First-principles data

Calculations on Cu_Ga-Zn_Ga in zinc-blende gallium arsenide with DFT-HSE06 (remark: another spin is within 0.1 eV) yield a net spin moment (charge -1) of 2 μB.

With DFT-HSE06, we obtain for Si_Hf-V_O in monoclinic hafnium oxide (No. 14) a net spin moment (charge +2) of 0 μB, a net spin moment (charge 0) of 0 μB, a net spin moment (charge -1) of 1 μB and a net spin moment (charge -2) of 0 μB.

With DFT-HSE06, we obtain for B_C-V_C in 4H-silicon carbide a net spin moment (charge +1) of 0 μB, a net spin moment (charge 0) of 1 μB and a net spin moment (charge -1) of 0 μB.

Calculations on Ca_Al-Mg_Al in alpha-alumina with DFT-HSE06 (remark: the host may rearrange around Ca_Al–Mg_Al(+1)) yield a net spin moment (charge +1) of 1 μB.